CuPdSe2 [#53]
functional: HSE06
computed bandgap: 0.0 eV

CaMg2N2 [P-3m1]
functional: r²SCAN
elastic modulus c11: 232 GPa
elastic modulus c12: 64.8 GPa
elastic modulus c13: 55.9 GPa
elastic modulus c33: 187 GPa
elastic modulus c44: 96.0 GPa
elastic modulus c14: -31.2 GPa

cubic sodium bromide (100) on a tetragonal potassium uranate (001) substrate
functional: r²SCAN+rVV10 with HSE06 band edges
ΔE_v (NaBr relative to K2UO4): -0.215 eV
ΔE_c (NaBr relative to K2UO4): 1.84 eV

La2Pd3O9 [#197], nitrogen substituting for oxygen
functional: r²SCAN, against HSE06's band edges
donor CTL below the CB minimum: 1.51 eV
acceptor level above the VBM: 2.33 eV
deepest defect transition level, from the nearer of the VBM and CBM: 1.39 eV

Pd3Ga2S2 [#166]
functional: r²SCAN
DOS at the Fermi level: 0.32 per eV per atom

K3Ta2AsS11 [#9]
functional: r²SCAN
computed bandgap: 2.1 eV
lab value: optical gap 2.21 eV (powder, electronic absorption spectroscopy)

Cu3Au-type Ni3Sn
functional: PBEsol
lowest ω_opt(Γ) (< 0 if imaginary): 147.3 cm⁻¹

BaPd2SnBi [#11], (100) slab, Pd termination above BaBi
functional: r²SCAN+rVV10
direction-averaged surface stress (tensile positive): 0.9 N/m

MnFe2Ru [#139]
functional: r²SCAN
DOS at the Fermi level: 0.84 per eV per atom

In2AsP(001)/rhodium silicide interface
functional: r²SCAN
interfacial energy σ: 1.23 J m-2

MgAl2Te3Se [#1]
functional: r²SCAN+rVV10
incompressibility: 34 GPa

C12H12Ag2CoN8 [#114]
functional: r²SCAN+rVV10
formation energy from the elements: 0.0 eV per atom

Ruddlesden-Popper Ca2MnO4 [#142], (001) slab, O termination above Ca, from the bulk band edges
functional: HSE06
surface IP: 5.1 eV

OsTe2 [Pnnm], Se on Te's site, in the growth that favours it most
functional: r²SCAN with HSE06 band edges
formation energy at the VBM for charge state +2: 1.11 eV
formation energy at the VBM for charge state +1: 0.67 eV
formation energy at the VBM for charge state 0: 0.31 eV

Zn2MoO4(SeO3) [#4]
functional: r²SCAN
elastic modulus c46: 0.5 GPa

ZnGeAs2 [#115]
functional: r²SCAN+SOC
remark: The undoped crystal's own electrons and holes change the coefficient by 10 μV/K or more up to 10²⁰ per cm³ at 300 K, up to 10²⁰ at 600 K and up to 10²⁰ at 900 K, and the second set's often at heavier doping and lower temperature too. Those values, of which some even have their sign reversed, hang on the overlap, and on giving electrons and holes the same relaxation time. r2SCAN can close a real gap
intrinsic thermopower at room temperature: 0 μV K⁻¹
intrinsic thermopower at 600 K: -7 μV K⁻¹
intrinsic thermopower at 900 K: -12 μV K⁻¹

Ba2BiI [#166]
functional: r²SCAN+rVV10
E_hull: 0.0 meV per atom
crystal binding energy relative to isolated atoms: 3.70 eV per atom
density: 5.50 g cm⁻³
formation energy with SOC: -1.567 eV per atom

fcc platinum(100)/tetragonal praseodymium oxybromide (001) Schottky contact, fit 2
functional: r²SCAN+rVV10 with HSE06 band edges
remark: this method failed a lab check: a barrier's change between two metals on one substrate; 4f levels left out
electron injection barrier: 2.27 eV
hole injection barrier: 3.11 eV

ZrTaNb14 [Cmmm]
functional: r²SCAN
absorption cross section per unit volume of a small sphere in water from 400 to 700 nm: 14 μm²/μm³
absorption cross section per unit volume of a small sphere in water from 700 to 1350 nm: 3.9 μm²/μm³

V2Ru3Fe3 [#160], copper substituting for iron (next to 1 Fe, 7 Ru and 6 V), 1 in 12
functional: PBEsol
substitution energy: 0.2 eV

CrRu3Ga2 [#123]
functional: r²SCAN
ρλ along the worst axis: 18.0 ×10⁻¹⁶ Ω m²
spin polarization of the current: -19 %

Ru(0001) on Sc2Si2O7(111) (thortveitite structure)
functional: r²SCAN+rVV10 with HSE06 band edges
electron injection barrier: 2.50 eV

Ni2S [#15]
functional: r²SCAN
unscreened Drude plasma energy: 2.68 eV
minimum Drude plasma frequency over polarization directions: 2.10 eV
position of the lowest plasmon resonance: 21.40 eV
solar absorptance of an opaque sample: 46 %
VLT (10 nm film): 27 %
width of the hyperbolic frequency range: 0.00 eV

CaYRhPd [#99]
functional: r²SCAN
remark: metallic, and in good metals electrons carry most of the heat
ratio of bulk modulus to shear modulus: 2.49
speed of sound (longitudinal): 4.21 km s⁻¹
v_t: 2.15 km s⁻¹
Debye sound velocity v_D: 2.41 km s⁻¹
Debye temp.: 261 K
minimum lattice thermal conductivity: 0.63 W/mK

L21 ScAu2In
functional: r²SCAN
wavelength of the reflectance dip: 420 nm
minimum reflectance of the dip: 43 %

Cs2Pa2PuTe6 [#12]
functional: r²SCAN+rVV10
magnitude of m_s(Pa) with SOC: 1.11 μ_B
magnitude of m_s(Pu) with SOC: 5.04 μ_B
total spin moment (SOC included): 7.69 μB per formula unit

Na2Pb(OH)6 [R-3]
functional: r²SCAN+rVV10
computed bandgap: 2.9 eV

Y2Pd6Si [R-3m]
functional: r²SCAN
DOS at the Fermi level: 0.31 per eV per atom

AuGeS [Pmn21], at 600 K
functional: r²SCAN
50% quantile of the κ_L-weighted phonon frequency distribution for a 100 nm grain size: 48 cm⁻¹
90% quantile of the κ_L-weighted phonon frequency distribution for a 100 nm grain size: 143 cm⁻¹

InAlN (In fraction 0.3125)/InAlN (In fraction 0.125) heterojunction, coherently strained to (0001)-oriented In0.3125Al0.6875N
functional: HSE06+SOC
ΔE_c (In0.125Al0.875N relative to In0.3125Al0.6875N): 0.805 eV
computed E_g(In0.3125Al0.6875N): 2.95 eV
computed E_g(In0.125Al0.875N): 4.10 eV

ScTiCu4ZnGa [#123]
functional: r²SCAN
remark: metallic, and in good metals electrons carry most of the heat
ratio of bulk modulus to shear modulus: 2.52
speed of sound (longitudinal): 5.24 km s⁻¹
v_t: 2.67 km s⁻¹
Debye sound velocity v_D: 2.99 km s⁻¹
Debye temp.: 371 K
minimum lattice thermal conductivity: 1.0 W/mK

CsLiBa2I6 [#146]
functional: r²SCAN+rVV10
average volume per atom: 49 Å³ per atom